First-principles data

We ran r2SCAN on tetragonal Na2PdH5 (space group #123) and found that its magnetic moment per formula unit is 0.00 μB. When hexagonal PI3 (phosphorus(III) iodide) (space group #173) is calculated with r2SCAN+D4, the magnetic moment is 0.00 μB per formula unit. We ran r2SCAN on rock-salt MgC and found that its total spin moment is 0.00 μB/formula unit. When Sr2RuNbO6 (space group I4/m) is calculated with PBEsol, the magnetic moment is 0.92 μB per formula unit. When trigonal Pb3Fe2Ge4O14 (space group #150) is calculated with r2SCAN, the net magnetic moment is 0.00 μB/formula unit. We ran r2SCAN+rVV10 on trigonal B13O6S9 (space group #150) and found that its total magnetic moment per formula unit is 0.00 μ_B. We ran r2SCAN+rVV10 on triclinic AlV2Se4 (space group #2) and found that its magnetic moment is 0.00 μB per formula unit. When orthorhombic V3BC2 (space group #63) is calculated with r2SCAN, the magnetic moment is 0.00 μB per formula unit. We ran r2SCAN on orthorhombic MgCu2CrF7 (space group #74) (remark: another spin order may be lower) and found that its total magnetic moment is 2.99 μB per formula unit. When orthorhombic RbTlTiO3 (space group #62) is calculated with r2SCAN+rVV10, the net magnetic moment is 0.00 μB/formula unit. When MnIn4 (space group Im-3m) is calculated with LDA, the total magnetic moment per formula unit is 0.00 μ_B. When orthorhombic VRu3P2 (space group #26) is calculated with r2SCAN, the total magnetic moment is 0.00 μB/formula unit. When monoclinic Mn2PtO6 (space group #12) is calculated with LDA, the total spin moment is 0.00 μB per formula unit. We ran r2SCAN on monoclinic Zr2Fe2Ni5 (space group #12) and found that its magnetic moment per formula unit is 6.02 μB. We ran r2SCAN on hexagonal MnReN2 (space group #194) and found that its total spin moment is 0.00 μB per formula unit. We ran r2SCAN on SrMnAsF (space group P4/nmm) and found that its total spin moment is 0.00 μB/formula unit. We ran r2SCAN+U on monoclinic Sc2Ti3IrO12 (space group #3) and found that its total moment μ_tot is 0.00 μB per formula unit. We ran r2SCAN+rVV10 on monoclinic PON (phosphoryl nitride) (space group #12) and found that its magnetic moment is 0.00 μB/formula unit. We ran r2SCAN on Sc4S (space group R-3m) and found that its total magnetic moment per formula unit is 0.00 μB. We ran r2SCAN+rVV10 on pseudowollastonite-type strontium metagermanate (space group #15) and found that its total magnetic moment is 0.00 μB per formula unit. We ran r2SCAN+D4 on hexagonal ZrF2 (zirconium(II) fluoride) (space group #194) and found that its total spin moment is 0.00 μB/formula unit. When tetragonal K3Cu8Se8 (space group #123) is calculated with r2SCAN+rVV10, the total magnetic moment is 0.00 μB/formula unit. When cubic Cs2PbCuF6 (space group #225) is calculated with r2SCAN, the net moment per formula unit is 0.00 μB. When cubic Hf3Ti4Fe16Sb (space group #215) is calculated with r2SCAN, the total magnetic moment is 29.56 μB/formula unit. When orthorhombic Ca2AsVO6 (space group #36) is calculated with r2SCAN, the total magnetic moment per formula unit is 0.00 μB. When cubic ThPt3 (space group #221) is calculated with r2SCAN, the magnetic moment is 0.00 μB per formula unit. We ran r2SCAN+rVV10 on HfTi4Te8 (space group C2) and found that its total spin moment is 3.23 μB per formula unit. We ran HSE06 on spinel ZnFeCrO4 (space group #74) and found that its total magnetic moment is 2.00 μB/formula unit. We ran r2SCAN on tetragonal Ta2WRu5B2 (space group #127) and found that its magnetic moment per formula unit is 0.00 μB. When hexagonal ScNi3B2 (space group #191) is calculated with PBE, the total spin moment is 0.00 μB per formula unit. We ran r2SCAN on Ruddlesden-Popper Sr3Fe2O6 (space group #139) (remark: not the ground state) and found that its net moment is 9.44 μB/formula unit. We ran r2SCAN+rVV10 on orthorhombic silicon(IV) sulfide and found that its total spin moment is 0.00 μB/formula unit.